Simulation summary

With GW (G₀W₀@PBEsol), we obtain for sphalerite-type cadmium telluride (biaxially strained by +2% in the (001) plane, cell otherwise fixed) a theoretical minimum vertical band gap of 1.131 eV. Experimentally, unstrained CdTe (zincblende, F-43m) has a band gap of 1.4 eV. Calculations on a 2D form of YSbI6 (R3) (number of layers: 1) with r²SCAN+D3(BJ) yield a cleavage energy of 0.17 J/m2. With G0W0 with spin-orbit coupling, we obtain for Lu2Te4O11 (C2/c) a theoretical energy gap of 5.15 eV. Calculations on carobbiite (potassium fluoride) (10 GPa) with LDA (VWN) yield a theoretical energy gap of 7.01 eV. Experimentally, KF (rocksalt, Fm-3m) at ambient pressure has a band gap of 10.7 eV. Calculations on La3NbO6 (R-3c) with DFT (PBE) yield a heat of formation of -2.98 eV/atom. With r2SCAN meta-GGA, we obtain for YAgS2 (I41md) a ρ of 4.93 g cm⁻³, an energy relative to competing phases of 21 meV/atom and a cohesive energy of the solid of 4.77 eV/atom. With r2SCAN meta-GGA, we obtain for Sr2Fe2OSe2F2 (I4/mmm) a bulk modulus K of 74 GPa. With r²SCAN+rVV10, we obtain for RbLi4Sb4 (Immm) a flat-surface solar absorptance of 44 %, a negative of the ratio of the real to the imaginary part of the permittivity at 555 nm of 2.41, a R(555 nm) of 40 % and a 555 nm reflectivity contrast between light polarizations of 84 points.